Calculated properties

According to SevenNet-l3i5 (machine-learned potential), Nb2Au (space group P-1) (remark: doubtful: it relaxed to a cell whose proportions differ from the given one's by over 8%) has a volume per atom of 18.4 Å3/atom. At the GFN1-xTB (tight binding) level, MoPd$_{8}$ (space group I4/mmm) ((001) biaxial strain, ε = -0.75%) shows an E$_{strained}$ − E$_{unstrained}$ of 0.655 meV atom⁻¹ and a mean in-plane stress (negative in compression) of -0.985 GPa. At the DFT (r2SCAN) level, CuNbS$_{3}$ (space group Pnma) shows an electronic part of the relative permittivity (ε$_{el}$) of 12.4, a phonon contribution to the static permittivity of 14.3, a RI of 3.52, a Δn of 1.324, a sub-bandgap reflectance of 0.311 and an electronic contribution to the polarizability of 18.9 Å³ per formula unit. According to DFT (r2SCAN), ordered MgTe$_{0.25}$S$_{0.5}$Se$_{0.25}$ (space group Pmm2) has a Te–neighbour distance averaged over the 4 closest atoms of 2.745 angstrom. According to DFT (r2SCAN), Ir$_{3}$Co (11$\bar{2}$0) (space group R$\bar{3}$m) (film thickness 5.4 Å) (remark: doubtful) has a surface energy σ of 2.97 J m⁻². At the r2SCAN+rVV10 with HSE06 band edges level, Ia-3 Sc2O3(110) on Fm-3m BaO(100) shows a band offset VBM(Sc$_{2}$O$_{3}$) − VBM(BaO) of -0.88 eV and a band offset CBM(Sc$_{2}$O$_{3}$) − CBM(BaO) of 1.58 eV. At the r2SCAN shifted to the HSE06 gap level, AcZnIO6 (space group P312) shows a direct optical absorption onset E$_{onset}$ at 1 μm⁻¹ of 4.88 eV, a theoretical optical absorption onset relative to E$_{g}$ of 0.80 eV, a direct optical absorption onset E$_{onset}$ at 10 μm⁻¹ of 5.69 eV, a 589 nm absorption coefficient due to k-conserving transitions of 0.00 per μm and a theoretical maximum power conversion efficiency of a 0.5 μm thick solar cell from direct absorption of 0.0 %. According to DFT (r2SCAN), Zr2TiNi3PdAs4 (space group Pm) has a zz component of the Ti electric-field-gradient tensor in its principal axis system of -3.65 ×10²¹ V/m², an electric field gradient asymmetry η at the titanium nucleus of 0.83, a Ti quadrupolar coupling constant C$_{Q}$ (absolute value) of 21.8 MHz and a highest nuclear quadrupole resonance frequency of titanium of 4.33 MHz. According to r2SCAN with HSE06 band edges, a F-for-O substitution in Ti$_{3}$W(PO$_{4}$)$_{6}$ (space group R3) (9b lattice site, (x, y, z) = (0.02, 0.82, 0.05), growth limit where this defect forms most easily) (remark: further charges may be stable) has a defect formation energy at mid-gap of -0.10 eV. According to r2SCAN with spin–orbit coupling, p-type carriers in FeGeSe (space group P2$_{1}$/c) (remark: The undoped crystal's own electrons and holes change the coefficient by 10 μV/K or more up to 10²⁰ per cm³ at 600 K and up to 10²⁰ at 900 K, and the second set's often at heavier doping and lower temperature too. Those values, of which some even have their sign reversed, hang on the gap, and on giving electrons and holes the same relaxation time. r2SCAN usually makes a gap too narrow) has a (PF/τ)_max (300 K) of 22 ×10¹⁰ W/(m K² s), a (PF/τ)_max (600 K) of 29 ×10¹⁰ W/(m K² s) and a (PF/τ)_max (900 K) of 28 ×10¹⁰ W/(m K² s). According to py-sc-fermi, on r2SCAN's energies with HSE06's band edges, ordered Mg$_{0.5}$Hg$_{0.5}$Se (space group Pmn2$_{1}$) has an E$_{F}$ − E$_{V}$ at 700 K of 0.62 eV and a log₁₀(p/cm⁻³) at 700 K of 15.7. At the r2SCAN+U+rVV10 level, VF$_{4}$ (space group C2/m) shows an E_above_hull of 52 meV atom⁻¹ and a mass density of 3.45 g/cm³. In experiments on VF4 (P21/m), the density is 3.15 g/cm³. According to DFT (r2SCAN), TiCoRhGe (space group F$\bar{4}$3m) has an interband ε$_{2}$ at 0.5 eV of 0.03, an interband ε$_{2}$ at 0.75 eV of 0.05, an interband ε$_{2}$ at 1 eV of 15, an interband ε$_{2}$ at 1.25 eV of 20, an interband ε$_{2}$ at 1.5 eV of 16 and an interband ε$_{2}$ at 2 eV of 17. According to hybrid DFT (HSE06), LaCuNb2O7Br (space group P4/mmm) has a largest sphere-integrated Cu moment magnitude of 0.69 μB. Experimentally, LaCuNb2O7Br (phase not stated) has an ordered moment of 0.6 μB (for Cu, neutron diffraction). According to hybrid DFT (HSE06), NaMnSb (space group P4/nmm) has a volume per atom of 27.2 Å3/atom. According to r2SCAN+rVV10, 3R-MoS$_{2}$ (space group R3m) has an rms displacement of Mo along c at 298 K of 0.078 angstrom, a Mo RMS displacement ⊥ c at 298 K of 0.058 angstrom, an rms displacement of S along c at 298 K of 0.082 angstrom and a S RMS displacement ⊥ c at 298 K of 0.072 angstrom.